When TiPd5P in P4/mmm is calculated with r²SCAN, the nearest neighbours (Pd–P) is 2.43 Å and the nearest neighbours (Ti–Pd) is 2.77 Å.
We ran r²SCAN on BaEuCu2S2F2 in P4mm and found that its nearest neighbours (Cu–S) is 2.40 Å, its nearest neighbours (Eu–F) is 2.47 Å and its nearest neighbours (Ba–F) is 2.61 Å.
We ran r2SCAN+U on HfGeMoO6 in P42nm and found that its nearest neighbours (Ge–O) is 1.90 Å, its nearest neighbours (Mo–O) is 2.02 Å and its nearest neighbours (Hf–O) is 2.06 Å.
When HgSe2V in P63/mmc is calculated with r2SCAN+rVV10, the nearest neighbours (V–Se) is 2.49 Å and the nearest neighbours (Hg–Hg) is 3.32 Å.
We ran r²SCAN on double half-Heusler InNi2SbTi2 and found that its nearest neighbours (Ni–Sb) is 2.52 Å, its nearest neighbours (Ti–Ni) is 2.55 Å and its nearest neighbours (Ni–In) is 2.59 Å.
We ran r²SCAN on Ni4SnY in Cmmm and found that its nearest neighbours (Ni–Ni) is 2.46 Å, its nearest neighbours (Ni–Sn) is 2.54 Å and its nearest neighbours (Y–Ni) is 2.77 Å.
We ran r2SCAN+U on Fe2K2O5Rb4 in C2/m and found that its nearest neighbours (Fe–O) is 1.86 Å, its nearest neighbours (K–O) is 2.62 Å and its nearest neighbours (Rb–O) is 2.82 Å.
We ran r²SCAN on CoPt2Rh in Cmmm and found that its nearest neighbours (Co–Rh) is 2.69 Å and its nearest neighbours (Pt–Pt) is 2.69 Å.
We ran r²SCAN on AsB2Mg2Rh5 in P4/mbm and found that its nearest neighbours (Rh–B) is 2.16 Å, its nearest neighbours (Rh–As) is 2.58 Å and its nearest neighbours (Mg–B) is 2.65 Å.
When Ir2PdTi in P4/mmm is calculated with r²SCAN, the nearest neighbours (Ir–Pd) is 2.72 Å and the nearest neighbours (Ti–Ir) is 2.72 Å.
When ordered InAs0.75P0.25 in P-43m is calculated with r2SCAN+rVV10, the nearest neighbours (In–P) is 2.57 Å and the nearest neighbours (In–As) is 2.63 Å.
When C14H10BrN3 in Cc is calculated with r2SCAN+rVV10, the nearest neighbours (H–N) is 1.02 Å, the nearest neighbours (C–H) is 1.08 Å, the nearest neighbours (C–N) is 1.16 Å, the nearest neighbours (C–C) is 1.37 Å and the nearest neighbours (C–Br) is 1.91 Å.
We ran r2SCAN+rVV10 on BiZn in P63/mmc and found that its nearest neighbours (Zn–Zn) is 2.59 Å and its nearest neighbours (Zn–Bi) is 2.97 Å.
We ran r2SCAN+U on chromium(IV) fluoride (CrF4) in I41md and found that its nearest neighbours (Cr–F) is 1.71 Å.
When IO9SmV2 in Pbcm is calculated with r²SCAN, the nearest neighbours (V–O) is 1.63 Å, the nearest neighbours (I–O) is 1.79 Å and the nearest neighbours (Sm–O) is 2.36 Å.
We ran r²SCAN on Fe2PSe3 in Pm and found that its nearest neighbours (Fe–P) is 2.23 Å, its nearest neighbours (Fe–Se) is 2.33 Å and its nearest neighbours (P–Se) is 2.38 Å.
We ran r2SCAN+rVV10 on C15H15FN2OS in Cc and found that its nearest neighbours (H–N) is 1.01 Å, its nearest neighbours (C–H) is 1.08 Å, its nearest neighbours (C–O) is 1.25 Å, its nearest neighbours (C–N) is 1.34 Å, its nearest neighbours (C–C) is 1.36 Å and its nearest neighbours (C–F) is 1.36 Å.
We ran r2SCAN+rVV10 on PbTe2Tl2 in R-3m and found that its nearest neighbours (Tl–Te) is 3.20 Å and its nearest neighbours (Pb–Te) is 3.25 Å.
We ran r²SCAN on BaHg4F12 in Im-3m and found that its nearest neighbours (Hg–F) is 2.21 Å and its nearest neighbours (Ba–F) is 2.84 Å.
We ran r²SCAN on Al2Nb3 in P4/mbm and found that its nearest neighbours (Al–Al) is 2.49 Å and its nearest neighbours (Nb–Al) is 2.64 Å.
When NaO2Tl in R-3m is calculated with r²SCAN, the nearest neighbours (Tl–O) is 2.30 Å and the nearest neighbours (Na–O) is 2.45 Å.
We ran r2SCAN+rVV10 on MnRb2Te2 in Ibam and found that its nearest neighbours (Mn–Te) is 2.74 Å and its nearest neighbours (Rb–Te) is 3.67 Å.
When MnTa2Te6 in C2/m is calculated with r2SCAN+rVV10, the nearest neighbours (Mn–Te) is 2.69 Å and the nearest neighbours (Ta–Te) is 2.76 Å.
We ran r2SCAN+rVV10 on Tl3Ho2ScSe6 in C2/m and found that its nearest neighbours (Sc–Se) is 2.74 Å, its nearest neighbours (Ho–Se) is 2.83 Å and its nearest neighbours (Tl–Se) is 3.25 Å.